Calculations on Fddd TiSi2(001) on P63/m Ba4Ta2O9(0001) with r²SCAN+rVV10 (remark: this method failed a lab check: work of separation) yield a work of separation of 0.24 J/m².
With r²SCAN+rVV10, we obtain for Pmmn Ag3Sn(100) on Fm-3m Na2S(111) (remark: this method failed a lab check: work of separation) a work of separation of 0.424 J/m².
Calculations on NiSi(001)/FeP2(010) with r²SCAN+rVV10 (remark: this method failed a lab check: work of separation) yield a work of separation of 2.74 J/m².
With r²SCAN+rVV10, we obtain for Co2Si(100)/hexagonal CdSe(11-20) (remark: this method failed a lab check: work of separation) a work of separation of 1.90 J/m².
Calculations on I-43d Y2C3(110) on C2/m BiSe2(100) with r²SCAN+rVV10 (remark: this method failed a lab check: work of separation) yield a work of separation of 2.70 J/m².
Calculations on monoclinic Al2O3(100)/CaTe(100) with r²SCAN+rVV10 yield a work of separation of 0.313 J/m², a closest atomic contact across the interface of 2.92 Å and an interface dipole Δ of -0.276 eV.
Calculations on Fm-3m MgO(100) on I-42d CuAlTe2(001) with r²SCAN+rVV10 yield a work of separation of 0.208 J/m², a closest atomic contact across the interface of 3.10 Å and an interface dipole Δ of -0.230 eV.
Calculations on TiNb3O6(10-11)/cubic ZnS(110) with r²SCAN+rVV10 yield a work of separation of 0.846 J/m², a closest atomic contact across the interface of 2.02 Å and an interface dipole Δ of -1.11 eV.
Calculations on CuAl2(110)/NiF2(101) with r²SCAN+rVV10 (remark: this method failed a lab check: work of separation) yield a work of separation of 1.13 J/m².
With r²SCAN+rVV10, we obtain for F-43m BeSe(111)A on Pnma SrTa2O6(101) a work of separation of 1.15 J/m², a closest atomic contact across the interface of 1.55 Å and an interface dipole Δ of 1.84 eV.
Calculations on MgI2(0001)/hexagonal BN(0001) with r²SCAN+rVV10 yield a work of separation of 0.240 J/m², a closest atomic contact across the interface of 3.83 Å and an interface dipole Δ of 0.119 eV.
With r²SCAN+rVV10, we obtain for CdSiAs2(110)/AgGaSe2(110) a work of separation of 1.23 J/m², a minimum atom–atom separation across the interface of 2.34 Å and an interface dipole Δ of -0.17 eV.
With r²SCAN+rVV10, we obtain for SrGa4(112)/PtGe2(101) a work of separation of 1.99 J/m² and a closest atomic contact across the interface of 2.49 Å.
Calculations on Sc2Te3(001)/hexagonal CuI(11-20) with r²SCAN+rVV10 yield a work of separation of 0.32 J/m², a closest atomic contact across the interface of 2.53 Å and an interface dipole Δ of 0.30 eV.
Calculations on cubic La2O3(110)/LaTaO4(100) with r²SCAN+rVV10 yield a work of separation of 2.06 J/m², a closest atomic contact across the interface of 2.33 Å and an interface dipole Δ of -1.58 eV.
Calculations on RuO2(110)/tetragonal YSi2(001) with r²SCAN+rVV10 yield a work of separation of 3.19 J/m², a closest atomic contact across the interface of 1.73 Å and a work function difference (RuO2 minus YSi2) of 0.958 eV.
Calculations on rhombohedral MoS2(0001)/MgB9N(0001) with r²SCAN+rVV10 yield a work of separation of 0.756 J/m², a closest atomic contact across the interface of 1.98 Å and an interface dipole Δ of 0.253 eV.
Calculations on Pt(100)/Ta5B6(111) with r²SCAN+rVV10 yield a work of separation of 5.06 J/m², a closest atomic contact across the interface of 2.10 Å and a work function difference (Pt minus Ta5B6) of 1.39 eV.
Calculations on F-43m SiGe(110) on Cmcm Sr3Sn2O7(100) with r²SCAN+rVV10 yield a work of separation of 0.95 J/m², a closest atomic contact across the interface of 1.61 Å and an interface dipole Δ of 2.92 eV.
With r²SCAN+rVV10, we obtain for Pb(111)/RbLuO2(0001) (remark: this method failed a lab check: work of separation) a work of separation of 0.32 J/m².
With r²SCAN+rVV10, we obtain for Sn-terminated SrSnO3(010) with a Co(0001) overlayer (remark: this method failed a lab check: a work of adhesion's change between two substrates) a work of separation of 1.95 J/m², a metal–substrate work of adhesion Wa (not exceeding 2σ_metal) of 1.95 J/m² and a Young's contact angle of 104 deg.
With r²SCAN+rVV10, we obtain for YSi(010)/Cu2HgSiS4(010) (remark: this method failed a lab check: work of separation) a work of separation of 1.48 J/m².
With r²SCAN+rVV10, we obtain for ZnSb(001)/KBr(100) a work of separation of 0.18 J/m², a closest atomic contact across the interface of 2.61 Å and an interface dipole Δ of 0.77 eV.
Calculations on PdCoO2(0001)/Zr5Al3C(0001), coincidence cell 2 with r²SCAN+rVV10 yield a work of separation of 5.58 J/m², a closest atomic contact across the interface of 2.33 Å and a work function difference (PdCoO2 minus Zr5Al3C) of 0.426 eV.
With r²SCAN+rVV10, we obtain for Ba2Nb5O9(001)/Ta2Ni(110) a work of separation of 2.99 J/m², a closest atomic contact across the interface of 2.11 Å and a work function difference (Ba2Nb5O9 minus Ta2Ni) of -0.81 eV.
Calculations on Fm-3m CdO(100) on F-43m GaP(100) with r²SCAN+rVV10 yield a work of separation of 1.30 J/m², a closest atomic contact across the interface of 1.89 Å and an interface dipole Δ of -0.801 eV.
Calculations on Pm-3m ZrRu(110) on F-43m CdTe(110) with r²SCAN+rVV10 (remark: this method failed a lab check: work of separation) yield a work of separation of 1.86 J/m².
Calculations on Re(0001) on VN(001) (rock salt structure) with r²SCAN+rVV10 yield a work of separation of 2.75 J/m², a metal–substrate work of adhesion Wa (not exceeding 2σ_metal) of 2.75 J/m², a Young's contact angle of 98 deg and an interlayer distance at the interface of 2.03 Å.
Calculations on LiCoO2(10-14)/Ba2ZnN2(001) with r²SCAN+rVV10 yield a work of separation of 0.99 J/m², a closest atomic contact across the interface of 2.09 Å and an interface dipole Δ of 2.70 eV.
Calculations on C2/c Ta2O5(100) on R3m MoS2(0001) with r²SCAN+rVV10 yield a work of separation of 0.386 J/m², a closest atomic contact across the interface of 2.99 Å and an interface dipole Δ of 0.101 eV.
Calculations on NiAs(10-10)/Ba2ZnAs2(010) with r²SCAN+rVV10 (remark: this method failed a lab check: work of separation) yield a work of separation of 0.817 J/m².
With r²SCAN+rVV10, we obtain for TiAl(110)/ZrSiO4(100) (remark: this method failed a lab check: work of separation) a work of separation of 1.30 J/m².